GGA-PBEsol run on Sc6Ru3Zn3BC2 (C2/m) finished: volume of the unit cell = 474.9 Å³, number of atoms in the cell = 30, volume per atom = 15.83 Å³
GGA-PBEsol run on MnGaSn (I4mm) finished: cell volume V (Z = 2) = 98.77 Å³
GFN1-xTB (tight binding) run on TaW8 (I4/mmm) finished: unit cell volume (18 atoms) = 299.1 Å³
SevenNet-0+D3(BJ) (machine-learned potential) run on BiSbBr6 (C2) finished: unit cell volume = 539.9 Å³, number of formula units Z = 2
r²SCAN run on Rb3AlF6 (I4/mmm) finished: volume of the conventional unit cell (Z = 2) = 360.0 Å³
HSE run on CdZn2SeTe2 (P3m1) finished: unit-cell volume = 174.0 Å³, number of atoms in the cell = 6
LDA run on Si2GeSn (P-4m2) finished: unit cell volume = 94.03 Å³, number of formula units Z = 1
LDA run on PI3 (phosphorus triiodide) (R-3) (remark: doubtful: this method may have relaxed the cell to another structure than the given one) finished: volume of the unit cell (hexagonal axes, 24 atoms) = 790.8 Å³, volume per atom = 32.95 Å³
GGA-PBE run on Co2FeAl (P4/mmm) finished: unit-cell volume (Z = 1) = 46.84 Å³, volume per atom = 11.71 Å³
GGA-PBE run on CSiO4 (I-4) finished: cell volume V = 130.0 Å³, number of atoms in the cell = 12, volume per atom = 10.83 Å³
PBE0 run on KNaAg2C4N4 (P2/m) finished: unit cell volume (12 atoms) = 261.6 Å³
MACE-MPA-0 (machine-learned potential) run on LaCoSb2 (P4/nmm) finished: volume of the conventional unit cell (Z = 2) = 197.7 Å³